DFT results

DFT (PBEsol) run on La2Au [Pnma] finished: net moment per formula unit = 0.00 μB
HSE12s run on Sc4PtCo2Ga [R-3m, rhombohedral] (remark: another spin order may be lower) finished: net moment per formula unit = 2.44 μB
revPBE+D3 run on C15 CePt2 finished: net moment per formula unit = 0.7 μB
r2SCAN meta-GGA run on CeThO4 [P4/mmm, tetragonal] finished: net moment per formula unit = 0.00 μB
r²SCAN+rVV10 run on ZrSiSe4 [P21/c] finished: net moment per formula unit = 0.00 μB
r²SCAN+U run on RbNiFeF6 [P312, trigonal] finished: net moment per formula unit = 3.00 μB
LAK run on LiFeF4 [Cmmm, orthorhombic] (remark: not the ground state) finished: net moment per formula unit = 5.00 μB
DFT (PBEsol) run on CoCu [Imma, orthorhombic] (remark: another spin order may be lower) finished: net moment per formula unit = 1.64 μB
r²SCAN+rVV10 run on Ag2Zn3 [C2/m] finished: net moment per formula unit = 0.00 μB
r2SCAN meta-GGA run on FePd15Sn4 [P4/mmm] (remark: the magnetic order is undecided) finished: net moment per formula unit = 4.78 μB
r2SCAN meta-GGA run on ThNi2P2 [P4/nmm, tetragonal] finished: net moment per formula unit = 0.00 μB
r2SCAN meta-GGA run on CaMgCoH5 [P4/nmm, tetragonal] finished: net moment per formula unit = 0.00 μB
r2SCAN meta-GGA run on Mn2SbO5 [P-1, triclinic] (remark: another spin order may be lower) finished: net moment per formula unit = 6.99 μB
DFT (PBE) run on Ti2Ni [Fddd, orthorhombic] finished: net moment per formula unit = 0.00 μB
r2SCAN meta-GGA run on PrNiO3 perovskite [Pnma, orthorhombic] (remark: 4f moments left out) finished: net moment per formula unit = 1.0 μB
r²SCAN+U run on Cu2HfTa2WO11 [C2/c, monoclinic] finished: net moment per formula unit = 0.00 μB
r²SCAN+rVV10 run on InGa2Se3 [C2/m] finished: net moment per formula unit = 0.00 μB
r2SCAN meta-GGA run on YC3 [Cmcm, orthorhombic] finished: net moment per formula unit = 0.00 μB
r²SCAN+rVV10 run on AlPS4 [I-4] finished: net moment per formula unit = 0.00 μB
r²SCAN+U run on Sr4NiO5 [Pmmm, orthorhombic] finished: net moment per formula unit = 0.00 μB
r2SCAN meta-GGA run on MgCuIn [P-62m, hexagonal] finished: net moment per formula unit = 0.00 μB
r2SCAN meta-GGA run on RuIrGa3 [I4mm, tetragonal] (remark: the magnetic order is undecided) finished: net moment per formula unit = 0.12 μB
r2SCAN meta-GGA run on Na3Ir4Si4 [I4/mmm, tetragonal] finished: net moment per formula unit = 0.00 μB
r2SCAN meta-GGA run on Mn2Co8Ir10B [R-3m, rhombohedral] finished: net moment per formula unit = 0.00 μB
r2SCAN meta-GGA run on TlBa2TeO6 [Fm-3m, cubic] finished: net moment per formula unit = 0.00 μB
PBE+U run on CaMn3V4O12 [Cm, monoclinic] (remark: another spin order may be lower) finished: net moment per formula unit = 19.0 μB
rev-vdW-DF2 run on zirconium diselenide [R-3m, rhombohedral] finished: net moment per formula unit = 0.00 μB
HSEsol run on Ag8In8OTe7Se8 [C2, monoclinic] finished: net moment per formula unit = 0.00 μB
r²SCAN+rVV10 run on KHf3Bi5 [P63/mcm, hexagonal] finished: net moment per formula unit = 0.00 μB
BEEF-vdW run on Fe4CoAl [P4/mmm] finished: net moment per formula unit = 10.90 μB
DFT (PBEsol) run on HfCrPt6 [P4/mmm, tetragonal] (remark: another spin order may be lower) finished: net moment per formula unit = 2.87 μB
MS2 run on iron platinum [R-3m, rhombohedral] finished: net moment per formula unit = 3.22 μB